1. W₂CoB₂ (space group No. 71): DFT (PBEsol) lowest optical-branch frequency at the BZ center (negative for an imaginary mode) 171.2 cm-1, average linear thermal expansion coefficient at room temperature 5.330 10⁻⁶/K, heat-capacity-weighted average of the mode Grüneisen parameters at room temperature 1.774, isobaric heat capacity at room temperature 99.60 J/(mol K), S at 298.15 K 102.15 J/(mol K)
2. Ta2IrCo3Ni2 (space group Cmmm): PBEsol+DMFT Sommerfeld parameter γ 38.608 mJ/(mol K²)
3. NaBa2Sr2SiS4 (space group I-4): r2SCAN, harmonic ω_upper/ω_lower of the lowest phonon gap (r2SCAN, 1 if none) 1.03, r2SCAN ZPE 28.8 meV/atom, entropy of lattice vibrations at 298 K at the r2SCAN level 360 J/(mol K)
4. Ag₂MgP₂S₆ (space group No. 15): r2SCAN+rVV10 vibrational contribution to the entropy at 50 K 47 J/(mol K), vibrational contribution to the entropy at 100 K 114 J/(mol K), vibrational contribution to the entropy at 200 K 233 J/(mol K), vibrational contribution to the entropy at 298 K 321 J/(mol K), vibrational contribution to the entropy at 600 K 498 J/(mol K), vibrational contribution to the entropy at 1000 K 635 J/(mol K)
5. SrYScTe4 (space group P2/m): r2SCAN+rVV10 isochoric molar heat capacity at 50 K 81.9 J/(mol K), isochoric molar heat capacity at 100 K 137.2 J/(mol K), isochoric molar heat capacity at 200 K 163.8 J/(mol K), isochoric molar heat capacity at 298 K 169.4 J/(mol K), isochoric molar heat capacity at 600 K 173.6 J/(mol K), isochoric molar heat capacity at 1000 K 174.3 J/(mol K)
6. amorphous Ta53Zr47: r2SCAN meta-GGA (remark: a learned potential made the glass; some cells are partly ordered) Fermi-level density of states 1 per eV per atom, band-structure Sommerfeld coefficient γ_band 2.9 ×10⁻⁴ k_B/K per atom
7. OsTe₂ (space group No. 205): r2SCAN meta-GGA isochoric molar heat capacity at 50 K 19.8 J/(mol K), isochoric molar heat capacity at 100 K 49.2 J/(mol K), isochoric molar heat capacity at 200 K 66.9 J/(mol K), isochoric molar heat capacity at 298 K 71.1 J/(mol K), isochoric molar heat capacity at 600 K 73.8 J/(mol K), isochoric molar heat capacity at 1000 K 74.4 J/(mol K)
8. In₈W₇Se₁₅S₇ (space group No. 146): r2SCAN+rVV10, harmonic, at constant volume r²SCAN-calculated harmonic lattice heat capacity Cv at 298 K 847 J/(mol K)
9. Y₂NiCu (space group No. 11): r2SCAN meta-GGA E_above_hull 0.0 meV/atom, E_coh 4.51 eV per atom, DOS(EF) 0.61 per eV per atom, unenhanced Sommerfeld coefficient γ 5.80 mJ/(mol K²), calculated density 6.01 g/cm^3
10. Y₂ScCu₃ (space group No. 123): r2SCAN meta-GGA E_above_hull 26 meV/atom, E_coh 4.22 eV per atom, DOS(EF) 0.57 per eV per atom, unenhanced Sommerfeld coefficient γ 8.10 mJ/(mol K²), calculated density 5.89 g/cm^3
11. SrAuZn₁₁ (space group No. 12): r2SCAN meta-GGA E_above_hull 86 meV/atom, E_coh 1.82 eV per atom, DOS(EF) 0.33 per eV per atom, unenhanced Sommerfeld coefficient γ 10.0 mJ/(mol K²), calculated density 7.88 g/cm^3, ΔEf with SOC -0.177 eV per atom
12. HfCrGe (space group P-62m): r2SCAN meta-GGA E_above_hull 40 meV/atom, E_coh 5.06 eV per atom, DOS(EF) 0.45 per eV per atom, unenhanced Sommerfeld coefficient γ 3.18 mJ/(mol K²), calculated density 10.24 g/cm^3, ΔEf with SOC -0.482 eV per atom
13. Mg₅RhCu₄ (space group No. 123): r2SCAN meta-GGA E_above_hull 61 meV/atom, E_coh 3.11 eV per atom, DOS(EF) 0.29 per eV per atom, unenhanced Sommerfeld coefficient γ 6.9 mJ/(mol K²), calculated density 5.26 g/cm^3
14. MgV4O10 (space group P-1): r2SCAN+U isochoric molar heat capacity at 50 K 26 J/(mol K), isochoric molar heat capacity at 100 K 94 J/(mol K), isochoric molar heat capacity at 200 K 206 J/(mol K), isochoric molar heat capacity at 298 K 267 J/(mol K), isochoric molar heat capacity at 600 K 338 J/(mol K), isochoric molar heat capacity at 1000 K 360 J/(mol K)
15. LaAgAl3 (space group I4mm): r2SCAN meta-GGA E_above_hull 0.0 meV/atom, E_coh 3.99 eV per atom, DOS(EF) 0.26 per eV per atom, unenhanced Sommerfeld coefficient γ 3.05 mJ/(mol K²), calculated density 5.16 g/cm^3
16. Sm₂MgGe₂ (space group No. 127): r2SCAN meta-GGA vibrational contribution to the entropy at 50 K 18.5 J/(mol K), vibrational contribution to the entropy at 100 K 64.0 J/(mol K), vibrational contribution to the entropy at 200 K 135.0 J/(mol K), vibrational contribution to the entropy at 298 K 181.5 J/(mol K), vibrational contribution to the entropy at 600 K 267.0 J/(mol K), vibrational contribution to the entropy at 1000 K 330.0 J/(mol K)
17. CoPd₉Pt₂ (space group No. 123): r2SCAN meta-GGA E_above_hull 25 meV/atom, E_coh 4.43 eV per atom, DOS(EF) 1.06 per eV per atom, unenhanced Sommerfeld coefficient γ 30.0 mJ/(mol K²), calculated density 13.18 g/cm^3, ΔEf with SOC -0.020 eV per atom
18. V₂CSe₂ (space group No. 166): r2SCAN+rVV10 E_above_hull 108 meV/atom, E_coh 5.35 eV per atom, DOS(EF) 0.21 per eV per atom, unenhanced Sommerfeld coefficient γ 2.50 mJ/(mol K²), calculated density 5.97 g/cm^3
19. HoRuGe (space group No. 62): r2SCAN meta-GGA E_above_hull 49 meV/atom, DOS(EF) 0.75 per eV per atom, unenhanced Sommerfeld coefficient γ 5.28 mJ/(mol K²), calculated density 10.23 g/cm^3
20. EuRhIrSi₂ (space group No. 119): r2SCAN meta-GGA E_above_hull 0.0 meV/atom, E_coh 5.88 eV per atom, DOS(EF) 0.51 per eV per atom, unenhanced Sommerfeld coefficient γ 6.05 mJ/(mol K²), calculated density 9.78 g/cm^3, ΔEf with SOC -1.063 eV per atom
21. amorphous Zn51In33Mg16 oxide: r2SCAN+rVV10 (remark: a learned potential made the glass) phonon entropy at room temperature 2.68 k_B per atom, zero-point vibrational energy 59.9 meV/atom
22. C15 YbRh₂: r2SCAN meta-GGA E_above_hull 0.0 meV/atom, E_coh 4.94 eV per atom, DOS(EF) 2.00 per eV per atom, unenhanced Sommerfeld coefficient γ 14.16 mJ/(mol K²), calculated density 12.11 g/cm^3, ΔEf with SOC -0.683 eV per atom
23. Cs2LiAsO4 (space group Cmc21): r2SCAN meta-GGA isochoric molar heat capacity at 50 K 57.6 J/(mol K), isochoric molar heat capacity at 100 K 93.6 J/(mol K), isochoric molar heat capacity at 200 K 135.2 J/(mol K), isochoric molar heat capacity at 298 K 158.4 J/(mol K), isochoric molar heat capacity at 600 K 185.6 J/(mol K), isochoric molar heat capacity at 1000 K 194.4 J/(mol K)
24. Sr₂CuTiS₅ (space group No. 36): r2SCAN meta-GGA E_above_hull 67 meV/atom, E_coh 4.59 eV per atom, DOS(EF) 0.41 per eV per atom, unenhanced Sommerfeld coefficient γ 8.64 mJ/(mol K²), calculated density 3.84 g/cm^3